DFT results

## KS2Sm (space group R-3m, rhombohedral), T = 600 K
r2SCAN+rVV10 results
median MFP of heat-carrying phonons: 11 nm
median phonon group velocity (heat-carrying modes): 2.3 km/s
thermal-conductivity-weighted median phonon lifetime: 4.7 ps

## Ga2MoRh3 (space group P4/mmm, tetragonal)
DFT (r2SCAN) results
average atomic basin volume of molybdenum from Bader analysis: 13.9 Å^3
average atomic basin volume of rhodium from Bader analysis: 16.0 Å^3
average atomic basin volume of gallium from Bader analysis: 10.6 Å^3

## Ca2Cu3Ge4Mn (space group P-4m2, tetragonal)
r2SCAN+SOC results
MCA constant: -0.13 MJ/m³
MAE: -0.14 meV per magnetic atom
spin magnetisation: 0.22 T

## Ni4Pd4W3 (space group C2/m, monoclinic), (20-1) facet, non-spin-polarized
DFT (r2SCAN) results
surface energy per unit area: 2.29 J/m²